Sm2Cu2Cd (space group P4/mbm) was studied in r2SCAN, where its median-to-maximum ratio of the plasma frequencies along the three principal axes equals 0.92, its α_sol (flat surface) equals 39 %, its visible light transmittance of a film 10 nm thick equals 37 %, its Q_LSP (−ε′/ε″) at 633 nm equals 0.42, its R at 633 nm equals 54 % and its ΔR between polarizations at 633 nm equals 2 points.
Within r2SCAN, tetragonal LaMnNP (space group P4/nmm) is found to have a median-to-maximum ratio of the plasma frequencies along the three principal axes of 1, an α_sol (flat surface) of 65 %, a visible light transmittance of a film 10 nm thick of 54 %, a Q_LSP (−ε′/ε″) at 633 nm of 0.00, a R at 633 nm of 31 % and a ΔR between polarizations at 633 nm of 9 points.